r2SCAN+rVV10 gives BiTeZr3 [P21/m, no. 11] a ħω_p of 2.54 eV, an RMS Fermi velocity of 3.23 ×10⁵ m/s, a product of electrical resistivity ρ and carrier mean free path λ of 26.4 ×10⁻¹⁶ Ω m², a lowest Drude plasma frequency of 2.37 eV, a maximum plasma frequency of 2.84 eV and a figure of merit ρλ along the optimal transport axis of 22.4 ×10⁻¹⁶ Ω m².

DFT (r2SCAN) gives FeGe [C2/m] a ħω_p of 4.48 eV, an RMS Fermi velocity of 4.96 ×10⁵ m/s, a product of electrical resistivity ρ and carrier mean free path λ of 13.5 ×10⁻¹⁶ Ω m², a lowest Drude plasma frequency of 3.10 eV, a maximum plasma frequency of 5.77 eV and a figure of merit ρλ along the optimal transport axis of 8.59 ×10⁻¹⁶ Ω m².

DFT (r2SCAN) predicts that LaS2Sc [R-3m, no. 166] has a ħω_p of 5.16 eV, an RMS Fermi velocity of 7.00 ×10⁵ m/s, a product of electrical resistivity ρ and carrier mean free path λ of 13.6 ×10⁻¹⁶ Ω m², a lowest Drude plasma frequency of 5.03 eV, a maximum plasma frequency of 5.42 eV and a figure of merit ρλ along the optimal transport axis of 12.4 ×10⁻¹⁶ Ω m².

r2SCAN+U+rVV10 predicts that Ag5MnCl8 [I-4] has a ħω_p of 1.02 eV, an RMS Fermi velocity of 1.22 ×10⁵ m/s, a product of electrical resistivity ρ and carrier mean free path λ of 62.4 ×10⁻¹⁶ Ω m², a lowest Drude plasma frequency of 0.95 eV, a maximum plasma frequency of 1.05 eV and a figure of merit ρλ along the optimal transport axis of 60.4 ×10⁻¹⁶ Ω m².

DFT (r2SCAN) gives Sr6MgGa2 [Immm] a ħω_p of 1.40 eV, an RMS Fermi velocity of 2.17 ×10⁵ m/s, a product of electrical resistivity ρ and carrier mean free path λ of 61.7 ×10⁻¹⁶ Ω m², a lowest Drude plasma frequency of 1.18 eV, a maximum plasma frequency of 1.62 eV and a figure of merit ρλ along the optimal transport axis of 56.3 ×10⁻¹⁶ Ω m².

DFT (r2SCAN) gives LaPd2Au4 [I4/mmm] a ħω_p of 4.42 eV, an RMS Fermi velocity of 6.50 ×10⁵ m/s, a product of electrical resistivity ρ and carrier mean free path λ of 17.3 ×10⁻¹⁶ Ω m², a lowest Drude plasma frequency of 2.93 eV, a maximum plasma frequency of 5.00 eV and a figure of merit ρλ along the optimal transport axis of 13.9 ×10⁻¹⁶ Ω m².

DFT (r2SCAN) gives ScAuZn [Immm] a ħω_p of 4.68 eV, an RMS Fermi velocity of 5.98 ×10⁵ m/s, a product of electrical resistivity ρ and carrier mean free path λ of 14.2 ×10⁻¹⁶ Ω m², a lowest Drude plasma frequency of 4.14 eV, a maximum plasma frequency of 5.56 eV and a figure of merit ρλ along the optimal transport axis of 10.0 ×10⁻¹⁶ Ω m².

DFT (r2SCAN) predicts that RhSnAs [P21/c] has a ħω_p of 3.60 eV, an RMS Fermi velocity of 4.81 ×10⁵ m/s, a product of electrical resistivity ρ and carrier mean free path λ of 19.6 ×10⁻¹⁶ Ω m², a lowest Drude plasma frequency of 2.70 eV, a maximum plasma frequency of 4.15 eV and a figure of merit ρλ along the optimal transport axis of 16.0 ×10⁻¹⁶ Ω m².

DFT (r2SCAN) predicts that Ag2Cu4Y3 [C2/m, no. 12] has a ħω_p of 4.63 eV, an RMS Fermi velocity of 5.37 ×10⁵ m/s, a product of electrical resistivity ρ and carrier mean free path λ of 13.1 ×10⁻¹⁶ Ω m², a lowest Drude plasma frequency of 3.58 eV, a maximum plasma frequency of 5.28 eV and a figure of merit ρλ along the optimal transport axis of 10.6 ×10⁻¹⁶ Ω m².

DFT (r2SCAN) gives ZnAl3 [R-3m] a ħω_p of 10.53 eV, an RMS Fermi velocity of 14.1 ×10⁵ m/s, a product of electrical resistivity ρ and carrier mean free path λ of 6.51 ×10⁻¹⁶ Ω m², a lowest Drude plasma frequency of 10.52 eV, a maximum plasma frequency of 10.56 eV and a figure of merit ρλ along the optimal transport axis of 6.44 ×10⁻¹⁶ Ω m².

DFT (r2SCAN) predicts that Nb3Ru3Ta2 [R3m, no. 160] has a ħω_p of 4.16 eV, an RMS Fermi velocity of 5.45 ×10⁵ m/s, a product of electrical resistivity ρ and carrier mean free path λ of 16.7 ×10⁻¹⁶ Ω m², a lowest Drude plasma frequency of 3.64 eV, a maximum plasma frequency of 4.39 eV and a figure of merit ρλ along the optimal transport axis of 14.6 ×10⁻¹⁶ Ω m².

DFT (r2SCAN) gives Fe2GdGe2 [I4/mmm, no. 139] a ħω_p of 3.96 eV, an RMS Fermi velocity of 5.57 ×10⁵ m/s, a product of electrical resistivity ρ and carrier mean free path λ of 19.4 ×10⁻¹⁶ Ω m², a lowest Drude plasma frequency of 3.73 eV, a maximum plasma frequency of 4.38 eV and a figure of merit ρλ along the optimal transport axis of 18.4 ×10⁻¹⁶ Ω m².

DFT (r2SCAN) gives AlGe3Hf2 [Amm2, no. 38] a ħω_p of 3.81 eV, an RMS Fermi velocity of 6.52 ×10⁵ m/s, a product of electrical resistivity ρ and carrier mean free path λ of 23.4 ×10⁻¹⁶ Ω m², a lowest Drude plasma frequency of 2.96 eV, a maximum plasma frequency of 4.93 eV and a figure of merit ρλ along the optimal transport axis of 15.2 ×10⁻¹⁶ Ω m².

r2SCAN+rVV10 predicts that La3PSe2 [P-3m1, no. 164] has a ħω_p of 4.51 eV, an RMS Fermi velocity of 6.92 ×10⁵ m/s, a product of electrical resistivity ρ and carrier mean free path λ of 17.4 ×10⁻¹⁶ Ω m², a lowest Drude plasma frequency of 4.44 eV, a maximum plasma frequency of 4.64 eV and a figure of merit ρλ along the optimal transport axis of 16.6 ×10⁻¹⁶ Ω m².

DFT (r2SCAN) predicts that Ga2In3Sn4 [C2/c, no. 15] has a ħω_p of 4.01 eV, an RMS Fermi velocity of 6.55 ×10⁵ m/s, a product of electrical resistivity ρ and carrier mean free path λ of 21.7 ×10⁻¹⁶ Ω m², a lowest Drude plasma frequency of 3.31 eV, a maximum plasma frequency of 4.48 eV and a figure of merit ρλ along the optimal transport axis of 18.3 ×10⁻¹⁶ Ω m².

DFT (r2SCAN) predicts that Ca5N8Pa3 [R-3m, no. 166] has a ħω_p of 1.62 eV, an RMS Fermi velocity of 1.80 ×10⁵ m/s, a product of electrical resistivity ρ and carrier mean free path λ of 38.4 ×10⁻¹⁶ Ω m², a lowest Drude plasma frequency of 1.42 eV, a maximum plasma frequency of 1.96 eV and a figure of merit ρλ along the optimal transport axis of 26.1 ×10⁻¹⁶ Ω m².